First-principles data

* trigonal HfSe₂(0001) covered by orthorhombic K₂Se₃(110): r2SCAN+rVV10 with HSE06 band edges valence band lineup (K₂Se₃ measured from HfSe₂) 0.390 eV, conduction band lineup (K₂Se₃ measured from HfSe₂) 0.875 eV
* zinc-blende AlSb(111)A covered by cubic InP(111)B, lattice match 4: r2SCAN+rVV10 (remark: not checked against measurements) valence band lineup (InP measured from AlSb) -0.63 eV, conduction band lineup (InP measured from AlSb) -0.84 eV
* tetragonal AgInS₂(110) covered by tetragonal ZnSnAs₂(110): HSE06 (remark: not checked against measurements) valence band lineup (ZnSnAs₂ measured from AgInS₂) 0.96 eV, conduction band lineup (ZnSnAs₂ measured from AgInS₂) 0.17 eV
* Fm-3m MnSe(100) on R-3 BaSnF6(10-10): r2SCAN+rVV10 with HSE06 band edges valence band lineup (MnSe measured from BaSnF₆) 5.89 eV, conduction band lineup (MnSe measured from BaSnF₆) 0.33 eV
* half-Heusler VFeSb(110) covered by cubic Cu₃NbSe₄(110): r2SCAN+rVV10 with HSE06 band edges valence band lineup (Cu₃NbSe₄ measured from VFeSb) -0.219 eV, conduction band lineup (Cu₃NbSe₄ measured from VFeSb) 0.485 eV
* Fm-3m KI(110) on P63/mmc SrCuAs(10-10): r2SCAN+rVV10 with HSE06 band edges valence band lineup (KI measured from SrCuAs) -3.53 eV, conduction band lineup (KI measured from SrCuAs) 0.653 eV
* monoclinic As₂Te₃(100) covered by cubic ZnS(110): r2SCAN+rVV10 with HSE06 band edges valence band lineup (ZnS measured from As₂Te₃) -1.27 eV, conduction band lineup (ZnS measured from As₂Te₃) 1.47 eV
* tetragonal CuGaS₂(101) covered by rhombohedral RbLaO₂(0001): r2SCAN+rVV10 with HSE06 band edges valence band lineup (RbLaO₂ measured from CuGaS₂) 1.32 eV, conduction band lineup (RbLaO₂ measured from CuGaS₂) 3.88 eV
* F-43m GaP(111)A on R-3 BiI3(0001), fit 2: r2SCAN+rVV10 with HSE06 band edges valence band lineup (GaP measured from BiI₃) 0.348 eV, conduction band lineup (GaP measured from BiI₃) 0.559 eV
* hexagonal Na₃As(0001) covered by cubic GeTe(100), lattice match 2: r2SCAN+rVV10 with HSE06 band edges valence band lineup (GeTe measured from Na₃As) 0.626 eV, conduction band lineup (GeTe measured from Na₃As) 0.191 eV
* trigonal HfS₂(0001) covered by c-BN(110): r2SCAN+rVV10 with HSE06 band edges valence band lineup (BN measured from HfS₂) -1.19 eV, conduction band lineup (BN measured from HfS₂) 2.75 eV
* tetragonal ZnF₂(100) covered by monoclinic As₂Te₃(001): r2SCAN+rVV10 with HSE06 band edges valence band lineup (As₂Te₃ measured from ZnF₂) 5.21 eV, conduction band lineup (As₂Te₃ measured from ZnF₂) -0.28 eV
* cubic KCl(100) covered by orthorhombic SrGd₂O₄(001): r2SCAN+rVV10 with HSE06 band edges (remark: 4f levels left out) valence band lineup (SrGd₂O₄ measured from KCl) 1.50 eV, conduction band lineup (SrGd₂O₄ measured from KCl) -0.00889 eV
* cubic PbS(110) covered by monoclinic ZrS₃(001): r2SCAN+rVV10 with HSE06 band edges valence band lineup (ZrS₃ measured from PbS) -1.80 eV
* monoclinic TiS₃(10-1) covered by orthorhombic Ag₂GeO₃(001): r2SCAN+rVV10 with HSE06 band edges valence band lineup (Ag₂GeO₃ measured from TiS₃) -0.51 eV, conduction band lineup (Ag₂GeO₃ measured from TiS₃) -0.36 eV
* cubic ZnSe(100) covered by tetragonal InGaP₂(001) [zincblende (100)], lattice match 2: r2SCAN+rVV10 (remark: not checked against measurements) valence band lineup (InGaP₂ measured from ZnSe) 0.05 eV, conduction band lineup (InGaP₂ measured from ZnSe) -0.34 eV
* cubic ZnSe(110) covered by tetragonal PbTiO₃(100): r2SCAN+rVV10 with HSE06 band edges valence band lineup (PbTiO₃ measured from ZnSe) -0.63 eV, conduction band lineup (PbTiO₃ measured from ZnSe) -0.11 eV
* R-3c Cr2O3(0001) on P312 SrGeTeO6(0001): r2SCAN+rVV10 with HSE06 band edges valence band lineup (Cr₂O₃ measured from SrGeTeO₆) 2.33 eV, conduction band lineup (Cr₂O₃ measured from SrGeTeO₆) 1.62 eV
* orthorhombic Ba₂ZnAs₂(110) covered by tetragonal Ba₄Sb₂O(101): r2SCAN+rVV10 with HSE06 band edges valence band lineup (Ba₄Sb₂O measured from Ba₂ZnAs₂) 0.294 eV, conduction band lineup (Ba₄Sb₂O measured from Ba₂ZnAs₂) 0.134 eV
* P21/m Zn3Mo2O9(001) on P4/mmm K2PtCl4(100): r2SCAN+rVV10 with HSE06 band edges valence band lineup (Zn₃Mo₂O₉ measured from K₂PtCl₄) -0.93 eV, conduction band lineup (Zn₃Mo₂O₉ measured from K₂PtCl₄) 0.40 eV
* tetragonal CuInSe₂(110) covered by rock-salt LiI(110): r2SCAN+rVV10 with HSE06 band edges valence band lineup (LiI measured from CuInSe₂) -1.08 eV, conduction band lineup (LiI measured from CuInSe₂) 3.14 eV
* Fm-3m PbSe(111) on P-3c1 Mg4Nb2O9(0001): r2SCAN+rVV10 with HSE06 band edges valence band lineup (PbSe measured from Mg₄Nb₂O₉) 3.64 eV
* cubic InP(110) covered by half-Heusler LiZnN(110): r2SCAN+rVV10 with HSE06 band edges valence band lineup (LiZnN measured from InP) -0.226 eV, conduction band lineup (LiZnN measured from InP) 0.291 eV
* tetragonal Cu₂CdSnS₄(103) covered by hexagonal AgCoO₂(0001): r2SCAN+rVV10 with HSE06 band edges valence band lineup (AgCoO₂ measured from Cu₂CdSnS₄) -0.69 eV, conduction band lineup (AgCoO₂ measured from Cu₂CdSnS₄) 1.04 eV
* R-3m Ba3As2O8(0001) on F-43m CdS(110): r2SCAN+rVV10 with HSE06 band edges valence band lineup (Ba₃As₂O₈ measured from CdS) -0.749 eV, conduction band lineup (Ba₃As₂O₈ measured from CdS) 3.41 eV
* P63/mmc CuAlO2(10-10) on F-43m GaP(110): r2SCAN+rVV10 with HSE06 band edges valence band lineup (CuAlO₂ measured from GaP) -0.89 eV, conduction band lineup (CuAlO₂ measured from GaP) 0.40 eV
* tetragonal AgYTe₂(100) covered by cubic KBr(100): r2SCAN+rVV10 with HSE06 band edges valence band lineup (KBr measured from AgYTe₂) -0.861 eV, conduction band lineup (KBr measured from AgYTe₂) 3.22 eV
* tetragonal InGaAs₂(001) [zincblende (100)] covered by cubic NaBr(100): r2SCAN+rVV10 with HSE06 band edges valence band lineup (NaBr measured from InGaAs₂) -3.28 eV, conduction band lineup (NaBr measured from InGaAs₂) 1.50 eV
* orthorhombic TlF₃(101) covered by monoclinic LaNbO₄(22-1): r2SCAN+rVV10 with HSE06 band edges valence band lineup (LaNbO₄ measured from TlF₃) 2.65 eV, conduction band lineup (LaNbO₄ measured from TlF₃) 4.67 eV
* cubic Gd₂O₃(110) covered by post-perovskite CaPtO₃(110): r2SCAN+rVV10 with HSE06 band edges (remark: 4f levels left out) valence band lineup (CaPtO₃ measured from Gd₂O₃) 0.966 eV, conduction band lineup (CaPtO₃ measured from Gd₂O₃) -1.32 eV
* rhombohedral Ca₂Pt₃O₈(0001) covered by hexagonal Sc₂O₂S(0001): r2SCAN+rVV10 with HSE06 band edges valence band lineup (Sc₂O₂S measured from Ca₂Pt₃O₈) -0.76 eV, conduction band lineup (Sc₂O₂S measured from Ca₂Pt₃O₈) -0.48 eV
* R-3 BaSnF6(11-20) on P-3m1 ZrS2(0001): r2SCAN+rVV10 with HSE06 band edges valence band lineup (BaSnF₆ measured from ZrS₂) -4.09 eV, conduction band lineup (BaSnF₆ measured from ZrS₂) 1.99 eV